First-principles data

* Ba3PAt2 (C2/m): r2SCAN+rVV10 mean Bader charge on barium atoms 1.25 e, mean Bader charge on phosphorus atoms -2.01 e, mean Bader charge on astatine atoms -0.88 e